Task: estimate the r²SCAN+rVV10 result for Hg<sub>2</sub>Lu<sub>5</sub>N<sub>5</sub> [I4/mmm, No. 139].
Answer: width of the transparency window above the lowest plasmon 0.01 eV, width of the photon-energy range with indefinite permittivity 0.29 eV, CIELAB chroma C*<sub>ab</sub> 1, lightness in CIE L*a*b* colour space 66, a* 0.00 and b* 1

Q: What does r²SCAN+rVV10 give for Cs<sub>2</sub>BH<sub>4</sub> [P3m1, No. 156]?
A: The width of the transparency window above the lowest plasmon is 4.99 eV, the width of the photon-energy range with indefinite permittivity is 0.96 eV, the CIELAB chroma C*<sub>ab</sub> is 12, the lightness in CIE L*a*b* colour space is 17, the a* is 11 and the b* is 5.

Q: What does r²SCAN+rVV10 give for AcTeSe [P4bm, No. 100]?
A: The width of the transparency window above the lowest plasmon is 0.00 eV, the width of the photon-energy range with indefinite permittivity is 1.12 eV, the CIELAB chroma C*<sub>ab</sub> is 38, the lightness in CIE L*a*b* colour space is 67, the a* is 14 and the b* is 35.

Q: What does r²SCAN give for Cu<sub>2</sub>Li<sub>3</sub>P<sub>2</sub> [R-3m, No. 166]?
A: The width of the transparency window above the lowest plasmon is 0.00 eV, the width of the photon-energy range with indefinite permittivity is 1.33 eV, the CIELAB chroma C*<sub>ab</sub> is 6, the lightness in CIE L*a*b* colour space is 58, the a* is -6 and the b* is 0.00.

Task: estimate the r²SCAN result for ZrNaS<sub>2</sub> [R-3m, No. 166].
Answer: width of the transparency window above the lowest plasmon 0.79 eV, width of the photon-energy range with indefinite permittivity 1.18 eV, CIELAB chroma C*<sub>ab</sub> 25, lightness in CIE L*a*b* colour space 42, a* 1 and b* -25

Q: What does r²SCAN give for PtSrSb [P-6m2, No. 187]?
A: The width of the transparency window above the lowest plasmon is 0.00 eV, the width of the photon-energy range with indefinite permittivity is 0.00 eV, the CIELAB chroma C*<sub>ab</sub> is 11, the lightness in CIE L*a*b* colour space is 71, the a* is 11 and the b* is 2.

Task: estimate the r²SCAN result for YN<sub>6</sub> [P6<sub>3</sub>/m, No. 176].
Answer: width of the transparency window above the lowest plasmon 0.00 eV, width of the photon-energy range with indefinite permittivity 0.27 eV, CIELAB chroma C*<sub>ab</sub> 18, lightness in CIE L*a*b* colour space 68, a* -3 and b* -18

Q: What does r²SCAN+rVV10 give for CaPoI [P4/nmm, No. 129]?
A: The width of the transparency window above the lowest plasmon is 0.18 eV, the width of the photon-energy range with indefinite permittivity is 2.06 eV, the CIELAB chroma C*<sub>ab</sub> is 51, the lightness in CIE L*a*b* colour space is 75, the a* is 6 and the b* is 51.

Q: What does r²SCAN give for cubic perovskite barium bismuthate?
A: The width of the transparency window above the lowest plasmon is 0.93 eV, the width of the photon-energy range with indefinite permittivity is 0.00 eV, the CIELAB chroma C*<sub>ab</sub> is 27, the lightness in CIE L*a*b* colour space is 25, the a* is -5 and the b* is -26.

Q: What does r²SCAN+rVV10 give for ordered Hf<sub>0.8</sub>Ti<sub>0.2</sub>N [R-3m, No. 166]?
A: The width of the transparency window above the lowest plasmon is 0.00 eV, the width of the photon-energy range with indefinite permittivity is 0.00 eV, the CIELAB chroma C*<sub>ab</sub> is 9, the lightness in CIE L*a*b* colour space is 95, the a* is -2 and the b* is 9.

Q: What does r²SCAN+rVV10 give for YLiI<sub>3</sub> [P6<sub>3</sub>22, No. 182]?
A: The width of the transparency window above the lowest plasmon is 2.77 eV, the width of the photon-energy range with indefinite permittivity is 1.12 eV, the CIELAB chroma C*<sub>ab</sub> is 3, the lightness in CIE L*a*b* colour space is 39, the a* is -1 and the b* is -3.

Q: What does r²SCAN give for SrN2 [I4/mmm]?
A: The width of the transparency window above the lowest plasmon is 0.54 eV, the width of the photon-energy range with indefinite permittivity is 0.29 eV, the CIELAB chroma C*<sub>ab</sub> is 5, the lightness in CIE L*a*b* colour space is 96, the a* is -1 and the b* is 5.